- Sr2AuRhO6 (space group C2/m): r²SCAN shifted to the HSE06 gap long-wavelength limit of the optical refractive index n∞ 2.56, electronic dielectric constant 6.53, RI at 589 nm 2.79, Δn (long-wavelength limit) 0.469, Δn(589 nm) 1.004, threshold energy for direct absorption of 1 per micrometer 1.77 eV
- Cs2MnGaS4 (space group Fddd, no. 70): r²SCAN+rVV10 shifted to the HSE06 gap long-wavelength limit of the optical refractive index n∞ 2.15, electronic dielectric constant 4.64, RI at 589 nm 2.10, Δn (long-wavelength limit) 0.240, Δn(589 nm) 0.781, threshold energy for direct absorption of 1 per micrometer 1.13 eV